Computed values

compound; space group; case; theory; remark; result
ZnBeSi2As4; I-4; As vacancy defect; DD-RSH-CAM; -; "donor level (+/0) above E_v 0.53 eV; donor level (+/0) below E_c 1.23 eV; acceptor level (0/-) above E_v 0.80 eV; acceptor level (0/-) below E_c 0.96 eV"
IrCoMo2; Pmm2; -; r2SCAN meta-GGA; -; ρλ along the worst axis 12.1 ×10⁻¹⁶ Ω m²
Al1.25As0.75O3; R-3c; randomly mixed alloy; HSE06 hybrid DFT; "The cell didn't keep the structure that is given, since its atoms moved up to 2.1 Å from their sites, so its values are those of a distorted form; The semilocal gap was 0.09 eV narrower at other k-points than at the end members' valleys, so the gap is too wide by about that"; calculated E_g (with SOC) 4.30 eV
amorphous Ta-doped TiO2 (11 cation % Ta); -; -; r2SCAN+rVV10; "a learned potential made the glass; this method failed its lab check; its conductivities tend to be low"; vibrational thermal conductivity at 600 K in the Allen–Feldman model 1.31 W/mK
RhTmGe; Pnma; -; r2SCAN meta-GGA; metallic, and in good metals electrons carry most of the heat; "K/μ 2.15; longitudinal wave velocity 4.56 km/s; speed of sound (transverse waves) 2.44 km/s; average acoustic velocity 2.73 km/s; Θ_D 310 K; κ_ph,min 0.77 W/mK"
Lu5Sn3; P63/mcm; -; r2SCAN meta-GGA; -; avg. Im ε_inter for λ from 800 to 2500 nm 21
VTmO3; Pnma; -; HSE06 hybrid DFT; 4f levels left out; calculated band gap E_g 2.89 eV
NbYCa2O6; P2_1/c; -; r2SCAN meta-GGA; -; "stiffness matrix element C44 83.1 GPa; stiffness matrix element C55 71.0 GPa; stiffness matrix element C66 87.1 GPa; stiffness matrix element C15 0.1 GPa; stiffness matrix element C25 14.3 GPa; stiffness matrix element C35 -17.0 GPa"